According to DFT-r2SCAN, K2NiF4-type ZnK₂F₄ has an electronic dielectric constant of 2.10, an ionic dielectric constant of 5.15, a refractive index of 1.45, a birefringence of 0.008, a below-gap reflectance of 0.034 and an α_e of 6.84 Å³ per formula unit.

According to DFT-r2SCAN, IrTiLiSi in F4̄3m has a CBM effective mass of 0.73 mₑ.

At the r2SCAN with HSE06 band edges level, S-site N (N_S) in Zn₃P₂S₈ in P4̄n2 (Wyckoff 8i, x = 0.02, y = 0.75, z = 0.86, growth conditions giving the defect its lowest formation energy) (remark: further charges may be stable) shows an energy of formation for net charge +2 with the electron chemical potential at the VBM of 3.47 eV, an energy of formation for net charge +1 with the electron chemical potential at the VBM of 3.49 eV, an energy of formation for net charge 0 with the electron chemical potential at the VBM of 2.59 eV and an energy of formation for net charge -1 with the electron chemical potential at the VBM of 3.50 eV.

At the DFT-PBEsol level, Sn₂ScLiO₆ in R3 shows a K_0 of 142 GPa.

At the PET-OMAD-S (machine-learned potential) level, ZrCs₂Cl₆ in P3̄m1 shows a lowest zone-center optical phonon frequency (negative if imaginary) of 41.85 cm-1.

At the DFT-r2SCAN level, Y₅Ca₃S₈ in R3̄m shows an ε″ (interband, 3 eV) of 0.71 and an ε″ (interband, 5 eV) of 3.3.

At the HSE06+SOC level, conduction electrons in WAlScO₆ in P3̄1c shows a Seebeck coefficient at 600 K and a carrier concentration of 1e+18 cm⁻³ of -724 uV/K, a Seebeck coefficient at 600 K and a carrier concentration of 1e+19 cm⁻³ of -526 uV/K, a Seebeck coefficient at 600 K and a carrier concentration of 1e+20 cm⁻³ of -330 uV/K and a Seebeck coefficient at 600 K and a carrier concentration of 1e+21 cm⁻³ of -145 uV/K.

At the r2SCAN+U+rVV10 level, CoC₂O₄·4H₂O in P1̄ shows a mean Bader basin volume V_Bader of Co of 9.4 Å³, a mean Bader basin volume V_Bader of H of 1.8 Å³, a mean Bader basin volume V_Bader of C of 4.5 Å³ and a mean Bader basin volume V_Bader of O of 16.6 Å³.

At the r2SCAN+rVV10 level, I41/amd YSi2(001) on P-3m1 BaMg2P2(10-11) shows a smallest cross-interface atomic separation of 2.28 Å and a potential step due to the interface dipole of 1.94 eV.

At the RPBE level, trirutile Ta₂CoO₆ (remark: in its own antiferromagnetic order) shows a net magnetic moment μ of 0.00 μ_B/atom.

According to DFT-r2SCAN, BaMg2Sn4 in Immm has a bare Drude plasma energy of 3.79 eV, a minimum unscreened ħω_p over polarizations of 3.03 eV, an energy of the lowest-lying plasmon of 11.77 eV, a total solar absorptance of an opaque surface of 48 %, a luminous transmittance of a 10 nm thick film of 16 % and a hyperbolic bandwidth of 0.01 eV.

At the rev-vdW-DF2 level, YPd2Al3 in P6/mmm shows a DOS within ~0.2 eV of E_F of 0.424 states/eV per atom.

At the rVV10 level, Hf3TiS8 in R-3m (remark: without LO-TO splitting) shows a maximum zone-center phonon frequency (no LO-TO splitting) of 329 cm-1.

At the DFT-HSE06 level, Zn₂O₁₀Se₂ in P2₁/c shows a calculated bandgap of 4.90 eV.

At the DFT-PBEsol level, AlVTi₅C₃ in R3m (uniaxially strained by +0.5% along [0001]) shows a DOS within ~0.2 eV of E_F of 0.614 states/eV per atom, a spin polarisation near the Fermi level of 11.24 % and a highest spin magnetic moment among all atomic sites of 0.287 μ_B.

At the r2SCAN with the coupling to phonons level, CuLi in R3̄m (spin-orbit: if heavy) shows a Sommerfeld coefficient γ (r2SCAN, SOC-corrected where applicable) of 2.13 mJ/(mol K²).

According to DFT-r2SCAN, calcium-ferrite-type Ga₂CaO₄ in Pnma has a net magnetic moment μ of 0.00 μ_B/atom.

At the r2SCAN+rVV10 level, a Pt(111) coating on MgSiN₂(100) (remark: this method failed its lab check) shows a work of separation of 2.56 J/m², a work of adhesion W_ad (at most 2γ_metal) of 2.56 J/m² and an equilibrium wetting angle θ_eq of 77 °.

At the vdW-DF2 level, AgTiZr in P4/nmm shows a DOS within ~0.2 eV of E_F of 0.779 states/eV per atom.

According to DFT-r2SCAN, Sc₅Se₃ in Pnma has a ρ_calc of 4.89 g/cc, an energy relative to competing phases of 134 meV atom⁻¹, a crystal binding energy relative to isolated atoms of 4.71 eV/atom and an electronic DOS g(E_F) of 0.65 per eV per atom.

At the DFT-r2SCAN level, Sr₃SF₃ in R3̄ (remark: without LO-TO splitting) shows a maximum zone-center phonon frequency (no LO-TO splitting) of 284 cm-1.

According to r2SCAN+SOC, electrons in Pd3PtS4 in P42/m (remark: The undoped crystal's own electrons and holes change the coefficient by 10 μV/K or more up to 10¹⁹ per cm³ at 300 K, up to 10²⁰ at 600 K and up to 10²⁰ at 900 K, and the second set's often at heavier doping and lower temperature too. Those values hang on the gap, and on giving electrons and holes the same relaxation time. r2SCAN usually makes a gap too narrow. HSE06 gives these bands a gap of 0.76 eV) has a maximum PF/τ at 300 K with a Seebeck coefficient of at least 100 μV/K in magnitude of 3.3 ×10¹⁰ W/(m K² s) and a maximum PF/τ at 600 K with a Seebeck coefficient of at least 100 μV/K in magnitude of 17 ×10¹⁰ W/(m K² s).

According to r2SCAN+U, NiSiO₃ in C2/c (temperature: 600 K) has a median free path of the heat carriers of 5.2 nm, a median velocity of the phonons responsible for heat conduction of 3.4 km/s and a median lifetime of the phonons responsible for heat conduction of 1.6 ps.

At the r2SCAN+rVV10 level, TiMn₂Te₆ in C2/m shows a root mean square displacement (RMSD) of Te along the crystallographic a axis at 298 K of 0.127 Å, an rms displacement of Te along the b axis at 298 K of 0.118 Å and an rms vibrational amplitude of tellurium in the c direction at 298 K of 0.126 Å.

At the DFT-HSE06 level, hole carriers in trigonal HoH₃ shows a Seebeck coefficient at 900 K and a carrier concentration of 1e+18 cm⁻³ of 36 uV/K, a Seebeck coefficient at 900 K and a carrier concentration of 1e+19 cm⁻³ of 135 uV/K and a Seebeck coefficient at 900 K and a carrier concentration of 1e+20 cm⁻³ of 123 uV/K.

At the DFT-r2SCAN level, Dy2S3 in Pnma shows a K_0 of 87 GPa.

At the PET-OMat-S (machine-learned potential) level, La2PtAs2 in P63/mmc (remark: without LO-TO splitting) shows a maximum zone-center phonon frequency (no LO-TO splitting) of 190 cm-1.

According to DFT-r2SCAN, In₄MgCaS₈ in R3m (temperature: 600 K) has a 100 × F_cubic/F_harmonic at classical thermal displacements of 29, a % of heat-carrying phonon scattering from 4ph processes of 17 and a percentage of lattice thermal conductivity from wave-like tunnelling of 34.

At the MACE-MPA-0 (machine-learned potential) level, GaRhV in I4mm shows a K_0 of 154 GPa.

At the r2SCAN+SOC level, AlPt₁₂Mn₃ in P4/mmm shows a spin-only magnetisation of 0.68 T.

According to r2SCAN+D4, TlCsSe in C2/m has a direction-averaged optical dielectric constant of 5.000 and a n_∞ (orientational average) of 2.236.

At the r2SCAN+U level, VCr₂O₆ in P4₂/mnm (remark: metallic, and in good metals electrons carry most of the heat) shows a B/G of 2.05, a compressional wave velocity of 8.99 km/s, a transverse acoustic velocity of 4.89 km/s, an average acoustic velocity of 5.45 km/s, a Debye temperature θ_D of 763 K and a lower limit of lattice thermal conductivity of 2.3 W/m-K.